## BeSn2O5 (Cmcm)
HSE06 results
net moment per formula unit: 0.00 μB

## orthorhombic iodine oxide trifluoride (P2$_{1}$2$_{1}$2$_{1}$, #19)
HSE06+D3 results
net moment per formula unit: 0.00 μB

## tetragonal CaNa$_{2}$As (P4/nmm, #129)
r2SCAN+rVV10 results
net moment per formula unit: 0.00 μB

## tetragonal Zr$_{2}$Mn$_{2}$CSi$_{2}$ (I4/mmm, #139)
LDA+SOC results
remark: another spin order may be lower
net moment per formula unit: 1.58 μB

## orthorhombic chromium monoboride
r2SCAN0 results
remark: in its own antiferromagnetic order
net moment per formula unit: 0.00 μB

## tetragonal RaBaO$_{4}$ (P4/nmm, #129)
r2SCAN+rVV10 results
net moment per formula unit: 0.00 μB

## hexagonal Al$_{3}$LaC$_{3}$ (P6$_{3}$mc, #186)
r2SCAN results
net moment per formula unit: 0.00 μB

## hexagonal Co$_{9}$CrNb$_{2}$ (P6$_{3}$mc, #186)
PBE results
remark: another spin order may be lower
net moment per formula unit: 13.26 μB